First-principles data

Al5Sb3Se3 (space group Pmm2, No. 25)
functional: r2SCAN+rVV10
bulk modulus B: 39.7 GPa

Sc4Ru7As6 (space group Im-3m)
functional: DFT-r2SCAN
bulk modulus B: 182 GPa

Sr3YMg4 (space group P4/mmm, No. 123)
functional: DFT-r2SCAN
bulk modulus B: 24.5 GPa

Y2MgGeO6 (space group R-3, No. 148)
functional: DFT-r2SCAN
bulk modulus B: 153 GPa

RbTlAu2Se2 (space group Amm2)
functional: r2SCAN+rVV10
bulk modulus B: 18.8 GPa

ScPd4Zn5 (space group P4/mmm, No. 123)
functional: DFT-r2SCAN
bulk modulus B: 133 GPa

Cr2Ru (space group Fd-3m)
functional: DFT-r2SCAN
bulk modulus B: 273 GPa

GaNb4Se4S4 (space group F-43m, No. 216)
functional: DFT-r2SCAN
bulk modulus B: 71.1 GPa

MgCoGa2 (space group P21/c, No. 14)
functional: DFT-r2SCAN
bulk modulus B: 98.2 GPa

Y3ScMg6 (space group P21/m)
functional: DFT-r2SCAN
bulk modulus B: 43.7 GPa

BaTb2ZnO5 (space group Pnma, No. 62)
functional: DFT-r2SCAN
bulk modulus B: 139 GPa

Bi6SnO12 (space group R-3, No. 148)
functional: DFT-r2SCAN
bulk modulus B: 99.2 GPa